| formula | space group | method | result |
|---|---|---|---|
| Rb2Mg3ScF12 | R-3m | r²SCAN | energy above hull (E_hull) 59 meV atom⁻¹; cohesive energy per atom 4.68 eV per atom; density of states at the Fermi energy 0.47 per eV per atom; band value of the electronic specific heat coefficient 20.0 mJ/(mol K²); density 3.07 g/cc |
| tetragonal VW₆Mo | No. 123 | r²SCAN | energy above hull (E_hull) 1 meV atom⁻¹; cohesive energy per atom 7.32 eV per atom; density of states at the Fermi energy 0.37 per eV per atom; band value of the electronic specific heat coefficient 7.04 mJ/(mol K²); density 16.7 g/cc; E_form (SOC) -0.049 eV per atom |
| orthorhombic LuIrH₃ | No. 63 | r²SCAN | energy above hull (E_hull) 0.0 meV atom⁻¹; cohesive energy per atom 4.39 eV per atom; density of states at the Fermi energy 0.07 per eV per atom; band value of the electronic specific heat coefficient 0.85 mJ/(mol K²); density 12.85 g/cc; E_form (SOC) -0.692 eV per atom |
| tetragonal CaNiRh₂C | No. 123 | r²SCAN | energy above hull (E_hull) 40 meV atom⁻¹; cohesive energy per atom 5.27 eV per atom; density of states at the Fermi energy 0.13 per eV per atom; band value of the electronic specific heat coefficient 1.55 mJ/(mol K²); density 7.86 g/cc |
| monoclinic Ca₃Cu₂Ga₄ | No. 12 | r²SCAN | energy above hull (E_hull) 25 meV atom⁻¹; cohesive energy per atom 3.26 eV per atom; density of states at the Fermi energy 0.48 per eV per atom; band value of the electronic specific heat coefficient 10.17 mJ/(mol K²); density 4.67 g/cc |
| tetragonal Co₄AgGa₅ | No. 123 | r²SCAN | energy above hull (E_hull) 57 meV atom⁻¹; cohesive energy per atom 3.71 eV per atom; density of states at the Fermi energy 0.29 per eV per atom; band value of the electronic specific heat coefficient 6.8 mJ/(mol K²); density 9.08 g/cc |
| tetragonal HfNbZn₆ | No. 123 | r²SCAN | energy above hull (E_hull) 15 meV atom⁻¹; cohesive energy per atom 2.91 eV per atom; density of states at the Fermi energy 0.45 per eV per atom; band value of the electronic specific heat coefficient 8.40 mJ/(mol K²); density 8.94 g/cc; E_form (SOC) -0.207 eV per atom |
| tetragonal TaNbPdPt | No. 99 | r²SCAN | energy above hull (E_hull) 58 meV atom⁻¹; cohesive energy per atom 6.54 eV per atom; density of states at the Fermi energy 0.55 per eV per atom; band value of the electronic specific heat coefficient 5.16 mJ/(mol K²); density 14.37 g/cc; E_form (SOC) -0.491 eV per atom |
| hexagonal ZrRh₆Ge₄ | No. 187 | r²SCAN | energy above hull (E_hull) 11 meV atom⁻¹; cohesive energy per atom 5.57 eV per atom; density of states at the Fermi energy 0.37 per eV per atom; band value of the electronic specific heat coefficient 9.7 mJ/(mol K²); density 10.02 g/cc |
| ScRh6GeP3 | P-6 | r²SCAN | energy above hull (E_hull) 29 meV atom⁻¹; cohesive energy per atom 5.52 eV per atom; density of states at the Fermi energy 0.44 per eV per atom; band value of the electronic specific heat coefficient 11.4 mJ/(mol K²); density 8.69 g/cc |
| monoclinic Pt₂CuAu | No. 12 | r²SCAN | energy above hull (E_hull) 30 meV atom⁻¹; cohesive energy per atom 4.76 eV per atom; density of states at the Fermi energy 0.44 per eV per atom; band value of the electronic specific heat coefficient 4.16 mJ/(mol K²); density 18.04 g/cc; E_form (SOC) -0.086 eV per atom |
| monoclinic La₃Ni₂Ga₄ | No. 12 | r²SCAN | energy above hull (E_hull) 86 meV atom⁻¹; cohesive energy per atom 4.20 eV per atom; density of states at the Fermi energy 0.67 per eV per atom; band value of the electronic specific heat coefficient 14.13 mJ/(mol K²); density 6.89 g/cc |
| monoclinic Ag₅BrCl₅ | No. 12 | r²SCAN | energy above hull (E_hull) 9 meV atom⁻¹; cohesive energy per atom 2.61 eV per atom; density of states at the Fermi energy 0.37 per eV per atom; band value of the electronic specific heat coefficient 9.7 mJ/(mol K²); density 5.29 g/cc |
| tetragonal ordered ScCd₀.₂Zn₀.₈ | No. 123 | r²SCAN | energy above hull (E_hull) 1 meV atom⁻¹; cohesive energy per atom 3.10 eV per atom; density of states at the Fermi energy 0.78 per eV per atom; band value of the electronic specific heat coefficient 3.66 mJ/(mol K²); density 5.20 g/cc |
| rhombohedral Ag₆ReF₁₂ | No. 148 | r²SCAN | energy above hull (E_hull) 71 meV atom⁻¹; cohesive energy per atom 3.41 eV per atom; density of states at the Fermi energy 0.39 per eV per atom; band value of the electronic specific heat coefficient 17.3 mJ/(mol K²); density 6.02 g/cc; E_form (SOC) -1.554 eV per atom |
| rhombohedral Ba₂ScTiS₆ | No. 166 | r²SCAN | energy above hull (E_hull) 104 meV atom⁻¹; cohesive energy per atom 4.99 eV per atom; density of states at the Fermi energy 0.52 per eV per atom; band value of the electronic specific heat coefficient 12.3 mJ/(mol K²); density 3.88 g/cc |